Calculations on monoclinic ScC₂O₄Br₃ (C2/m) with r²SCAN yield an E_form of -1.54 eV/atom.
Calculations on DyPt2Sb (Pnma) with GGA-PBE yield an E_form of -0.89 eV/atom.
With r²SCAN, we obtain for ZnF2 (Pa-3) an E_form of -2.56 eV/atom. Measurements on ZnF2 (P42/mnm) find a formation enthalpy of -764.4 kJ/mol (298 K, fluorine bomb calorimetry).
Calculations on rhombohedral Hg₃GeF₆ (R3̄) with optB86b-vdW yield an E_form of -1.80 eV/atom.
Calculations on orthorhombic Mn₃K₂O₄ (Fddd) with r²SCAN yield an E_form of -1.72 eV/atom.
Calculations on hexagonal SnInSr (P6₃mc) with HSE yield an E_form of -0.52 eV/atom.
Calculations on TeSeO4 (Ima2) with r²SCAN yield an E_form of -0.90 eV/atom.
With r2SCAN+rVV10, we obtain for SbTeCl (Pnma) an E_form of -0.55 eV/atom.
With PET-OMAD-S (machine-learned potential), we obtain for L12 Sn₃La (Pm3̄m) an E_form of -0.58 eV/atom. When Sn3La (Pm-3m) is measured, the formation enthalpy is -60.6 kcal/mol, or -0.657 eV/atom (AuCu3 type).
Calculations on Li2PdAs (F-43m) with r²SCAN yield an E_form of -0.68 eV/atom.
With r2SCAN+U, we obtain for monoclinic Fe₄O₅ (C2/m) an E_form of -1.56 eV/atom.
With r2SCAN+rVV10, we obtain for Li2HgIn2 (I4/mmm) an E_form of -0.28 eV/atom.